| Compound | Symmetry | Case | Theory | Remark | Result |
|---|---|---|---|---|---|
| Ga5As3S3 | Pmm2 | free carriers (electrons) | HSE06 + spin-orbit coupling | - | Seebeck coefficient at 300 K (doping 1e+18 per cm³) -270 μV/K; Seebeck coefficient at 300 K (doping 1e+19 per cm³) -115 μV/K; Seebeck coefficient at 300 K (doping 1e+20 per cm³) -50 μV/K |
| InAsS3 | Cmc21 | free carriers (electrons) | r2SCAN + spin-orbit coupling | The undoped crystal's own electrons and holes change the coefficient by 10 μV/K or more up to 10¹⁸ per cm³ at 900 K, and the second set's often at heavier doping and lower temperature too. Those values hang on the gap, and on giving electrons and holes the same relaxation time. r2SCAN usually makes a gap too narrow. HSE06 gives these bands a gap of 1.48 eV | Seebeck coefficient at 300 K (doping 1e+18 per cm³) -452 μV/K; Seebeck coefficient at 300 K (doping 1e+19 per cm³) -259 μV/K; Seebeck coefficient at 300 K (doping 1e+20 per cm³) -102 μV/K; Seebeck coefficient at 300 K (doping 1e+21 per cm³) -35 μV/K |
| TlP5 (thallium pentaphosphide) | Pmc21 | p-type transport | HSE06 + spin-orbit coupling | - | Seebeck coefficient at 300 K (doping 1e+18 per cm³) 589 μV/K; Seebeck coefficient at 300 K (doping 1e+19 per cm³) 391 μV/K; Seebeck coefficient at 300 K (doping 1e+20 per cm³) 205 μV/K; Seebeck coefficient at 300 K (doping 1e+21 per cm³) 87 μV/K |
| Ba5Sb2O2 | P4/mmm | free carriers (electrons) | r2SCAN + spin-orbit coupling | The undoped crystal's own electrons and holes change the coefficient by 10 μV/K or more up to 10¹⁸ per cm³ at 600 K and up to 10¹⁹ at 900 K, and the second set's often at heavier doping and lower temperature too. Those values hang on the gap, and on giving electrons and holes the same relaxation time. r2SCAN usually makes a gap too narrow. HSE06 gives these bands a gap of 0.68 eV | Seebeck coefficient at 300 K (doping 1e+18 per cm³) -339 μV/K; Seebeck coefficient at 300 K (doping 1e+19 per cm³) -161 μV/K; Seebeck coefficient at 300 K (doping 1e+20 per cm³) -52 μV/K |
| ZnGaAlTe4 | I-4 | p-type transport | HSE06 + spin-orbit coupling | - | Seebeck coefficient at 300 K (doping 1e+18 per cm³) 480 μV/K; Seebeck coefficient at 300 K (doping 1e+19 per cm³) 285 μV/K; Seebeck coefficient at 300 K (doping 1e+20 per cm³) 115 μV/K; Seebeck coefficient at 300 K (doping 1e+21 per cm³) 35 μV/K |
| Sr5P3F | P63/mcm | p-type transport | HSE06 + spin-orbit coupling | - | Seebeck coefficient at 300 K (doping 1e+18 per cm³) 323 μV/K; Seebeck coefficient at 300 K (doping 1e+19 per cm³) 145 μV/K; Seebeck coefficient at 300 K (doping 1e+20 per cm³) 41 μV/K |
| La3(BO3)S3 | P-1 | free carriers (electrons) | HSE06 + spin-orbit coupling | - | Seebeck coefficient at 300 K (doping 1e+18 per cm³) -487 μV/K; Seebeck coefficient at 300 K (doping 1e+19 per cm³) -290 μV/K; Seebeck coefficient at 300 K (doping 1e+20 per cm³) -101 μV/K |
| MgSnAsP | Cc | free carriers (electrons) | r2SCAN + spin-orbit coupling | - | Seebeck coefficient at 300 K (doping 1e+18 per cm³) -241 μV/K; Seebeck coefficient at 300 K (doping 1e+19 per cm³) -88 μV/K; Seebeck coefficient at 300 K (doping 1e+20 per cm³) -69 μV/K |